Computed values

Crystal & Symmetry & Method & Result \\
\hline
PtAu & R-3m, rhombohedral & r2SCAN meta-GGA & average Pt Bader charge -0.06 e; average Au Bader charge 0.06 e \\
vanadium antimonate & Pnna, orthorhombic & r2SCAN meta-GGA & average V Bader charge 2.32 e; average Sb Bader charge 2.05 e; average O Bader charge -1.09 e \\
Sr3Sc2O5Cl2 & I4/mmm & r2SCAN meta-GGA & average Sr Bader charge 1.61 e; average Sc Bader charge 2.03 e; average O Bader charge -1.45 e; average Cl Bader charge -0.83 e \\
Mg3Ni & P42/mnm, tetragonal & r2SCAN meta-GGA & average Mg Bader charge 1.31 e; average Ni Bader charge -3.93 e \\
La2YAlC & P4/mmm, tetragonal & r2SCAN meta-GGA & average La Bader charge 1.31 e; average Y Bader charge 1.53 e; average Al Bader charge -2.02 e; average C Bader charge -2.13 e \\
La6RuRhIr2 & R3, rhombohedral & r2SCAN meta-GGA & average La Bader charge 1.19 e; average Ru Bader charge -1.69 e; average Rh Bader charge -1.63 e; average Ir Bader charge -1.90 e \\
Fe3Ti(PO4)6 & R3, rhombohedral & r²SCAN+U & average Fe Bader charge 2.09 e; average Ti Bader charge 2.53 e; average P Bader charge 3.91 e; average O Bader charge -1.34 e \\
Ba4Hf3TiO12 & Amm2 & r2SCAN meta-GGA & average Ba Bader charge 1.58 e; average Hf Bader charge 2.68 e; average Ti Bader charge 2.28 e; average O Bader charge -1.39 e \\